compound	symmetry	method	unit cell volume [Å³]	number of atoms in the cell	volume per atom [Å³]
HfZrTiTe6	P312	r²SCAN+D3(BJ)	265.7	9	29.52